DFT results

Calculations on Al5Ni2La in Immm with DFT-PBEsol yield a volume of the conventional unit cell of 268.4 Å³, a number of atoms in the cell of 16 and a volume per atom of 16.77 Å³.

Calculations on Pd2Au in Fm-3m with DFT-HSE06 yield a volume of the conventional unit cell of 231.6 Å³ and a number of atoms in the cell of 12.

With DFT-r2SCAN, we obtain for Hf3CaNa2O8 in R3m a volume of the conventional unit cell (hexagonal axes, 42 atoms) of 588.0 Å³.

With SevenNet-0 (machine-learned potential), we obtain for ScAgF4 in P4/mmm a volume of the conventional unit cell (6 atoms) of 79.22 Å³ and a volume per atom of 13.20 Å³.

With DFT-HSE06, we obtain for TaTi2C in P63/mmc a volume of the conventional unit cell (Z = 2) of 113.4 Å³.

With DFT-r2SCAN, we obtain for SnHfPd2 in Pmmn a volume of the conventional unit cell (Z = 2) of 141.1 Å³ and a volume per atom of 17.64 Å³.

Calculations on Pb2HgZn3O6 in P3m1 with PBEsol+D3(BJ) yield a volume of the conventional unit cell of 180.0 Å³ and a number of formula units Z of 1.

With DFT-r2SCAN, we obtain for ZrSrBaO4 in Cmcm a volume of the conventional unit cell (28 atoms) of 448.6 Å³.

Calculations on Al6Fe6Y in Immm with DFT-PBE yield a volume of the conventional unit cell (Z = 2) of 366.1 Å³.

With DFT-PBEsol, we obtain for wolframite-type iron tungstate a volume of the conventional unit cell (12 atoms) of 129.6 Å³ and a volume per atom of 10.80 Å³.

With DFT-r2SCAN, we obtain for ZnCoLa in P-62m a volume of the conventional unit cell (Z = 3) of 181.5 Å³.

With DFT-r2SCAN, we obtain for hexagonal zinc telluride in P63mc a volume of the conventional unit cell of 114.4 Å³ and a number of atoms in the cell of 4.

With revPBE, we obtain for Hf3SiO8 in P-43m a volume of the conventional unit cell of 129.2 Å³ and a number of formula units Z of 1.

Calculations on Zn3MgSe2Te2 in P3m1 with PET-OMat-S+D3(BJ) (machine-learned potential) yield a volume of the conventional unit cell of 211.6 Å³ and a number of formula units Z of 1.

Calculations on Al5P2As3 in Imm2 with GFN1-xTB (tight binding) yield a volume of the conventional unit cell of 429.6 Å³ and a number of atoms in the cell of 20.

Calculations on AgMgCsO2 in Cmme with r²SCAN+D3(BJ) yield a volume of the conventional unit cell (20 atoms) of 377.4 Å³.